Compound	Symmetry	Case	Functional	Remark	Result
Na3O4P	Pmn21	-	PBEsol	-	least principal strain coefficient in a field along the polar axis -7.5 pC/N; largest coupling of a shear thickness vibration 14.1 %; largest transverse coefficient e31,f of a clamped film 0.56 C/m²; largest harvesting figure e31,f²/ε 6.5 GPa
AgGaMg2Te4	I-42m	temp. 300 K	r2SCAN+rVV10	-	frequency below which heat is carried (50%) 24 cm-1; frequency below which heat is carried (90%) 67 cm-1
As2FeU	P4/nmm	-	r2SCAN	-	states at the Fermi level 0.23 per eV per atom
CoSnTh	P-62m	-	PBEsol	-	volume 20.4 Å³ per atom
CrGaRh2	P4/mmm	-	r2SCAN + SOC	-	magnetic anisotropy constant -0.91 MJ/m³; magnetic anisotropy energy -0.31 meV per magnetic atom
MoNNa5O4	Cmcm	-	r2SCAN	-	electron density of states mass 3.9 m_e; effective density of conduction states at 300 K 2e+20 per cm³; distance to the next conduction band 0.11 eV; hole mass 14 m_e; hole density of states mass 11 m_e; effective density of valence states at 300 K 8.8e+20 per cm³
BiGeTe3	P-31m	O incorporated on the Te sublattice	r2SCAN+rVV10 with HSE06 band edges	further charges may be stable	transition level above valence band (0/-2) 0.56 eV; transition level below conduction band (0/-2) 0.19 eV
Nb12PdAl3	Pmmm	-	r2SCAN	-	absorption of a small sphere in water (400 to 700 nm) 12 μm²/μm³; absorption of a small sphere in water (700 to 1350 nm) 3.6 μm²/μm³
NaRhSe2	R-3m	-	LDA	doubtful: it includes the strain energy of another functional's geometry	energy of formation -0.68 eV per atom
CaCu3Ti4O12	Im-3	(100) surface	r2SCAN	-	surface energy 1.12 J/m²
CaCl5K2Na	Cmc21	-	r2SCAN+rVV10	-	quadrupole coupling size (Ca) 1.53 MHz; highest NQR line (Ca) 0.309 MHz
In2HfGeTe6	P-3	-	r2SCAN+rVV10	-	volume 32.3 Å³ per atom